Computed values

hexagonal Sc₂Ir₃Al [P6₃/mmc, #194]; r2SCAN; plasma energy ħω_p 2.70 eV; root mean square (RMS) electron velocity on the Fermi surface 3.43 ×10⁵ m/s; ρ·λ 24.7 ×10⁻¹⁶ Ω m²; plasma frequency along the direction where it is lowest 2.61 eV; maximum plasma energy ħω_p 2.87 eV; resistivity scaling figure of merit ρλ for the best axis 23.1 ×10⁻¹⁶ Ω m²
V5AlC2 [Immm]; r2SCAN; plasma energy ħω_p 3.31 eV; root mean square (RMS) electron velocity on the Fermi surface 3.22 ×10⁵ m/s; ρ·λ 15.3 ×10⁻¹⁶ Ω m²; plasma frequency along the direction where it is lowest 2.55 eV; maximum plasma energy ħω_p 3.72 eV; resistivity scaling figure of merit ρλ for the best axis 11.4 ×10⁻¹⁶ Ω m²
orthorhombic ScMg₂Rh₂ [Cmmm, #65]; r2SCAN; plasma energy ħω_p 4.75 eV; root mean square (RMS) electron velocity on the Fermi surface 7.05 ×10⁵ m/s; ρ·λ 16.7 ×10⁻¹⁶ Ω m²; plasma frequency along the direction where it is lowest 4.04 eV; maximum plasma energy ħω_p 5.79 eV; resistivity scaling figure of merit ρλ for the best axis 12.2 ×10⁻¹⁶ Ω m²
cubic BaLa₃Mn₄O₁₂ [Im3̄m, #229]; r²SCAN+U; plasma energy ħω_p 3.29 eV; root mean square (RMS) electron velocity on the Fermi surface 8.03 ×10⁵ m/s; ρ·λ 37.0 ×10⁻¹⁶ Ω m²; transport spin polarization P_t 100 %